Computed values

| formula | symmetry | method | remark | result |
|---|---|---|---|---|
| MnRuGe4 | I4/mcm | r2SCAN | - | V/N 16 Å³ per atom |
| C15 KBi2 | - | r2SCAN+rVV10 | - | root-mean-square displacement of K along one axis at 298 K 0.168 Å; root-mean-square displacement of Bi along one axis at 298 K 0.131 Å |
| cubic Co (cobalt metal) | Im-3m | r2SCAN, with independent particles | - | film extinction coefficient at 365 nm 3.61; film RI at 365 nm 2.37 |
| amorphous Sn45In32Ga23 oxide | - | r2SCAN+rVV10 | a learned potential made the glass | specific heat capacity in the harmonic approximation at 500 K 0.455 kJ/(kg K); specific heat capacity in the harmonic approximation at 600 K 0.469 kJ/(kg K) |